Q: What does r²SCAN+D3(BJ) give for Pt2S2Se4Zr (Cm)?
A: The unit cell volume (Z = 2) is 393.5 Å³.

Task: estimate the DFT-r2SCAN result for Ag2BeSe3SiTe (P1).
Answer: cell volume V (Z = 1) 189.7 Å³

Q: What does PET-OMat-S (machine-learned potential) give for Ir2Nb (I41/amd)?
A: The cell volume V is 373.4 Å³, the number of atoms in the cell is 24 and the volume per atom is 15.56 Å³.

Q: What does OFR2 give for GeMoTi (Pnma)?
A: The volume of the conventional unit cell is 187.1 Å³ and the number of atoms in the cell is 12.

Q: What does DFT (LDA) give for Ti2Co (I4/mcm)?
A: The cell volume V (12 atoms) is 166.5 Å³.

Task: estimate the r²SCAN+rVV10 result for GaInS2Se3 (P1).
Answer: unit cell volume 175.5 Å³ and number of atoms in the cell 7

Task: estimate the DFT (LDA) result for CuPt-ordered In2PAs (R3m).
Answer: volume of the unit cell (hexagonal axes) 314.9 Å³ and number of formula units Z 3

Q: What does DFT-r2SCAN give for As6Cu2Ge3Pb (P1)?
A: The cell volume is 279.0 Å³, the number of atoms in the cell is 12 and the volume per atom is 23.25 Å³.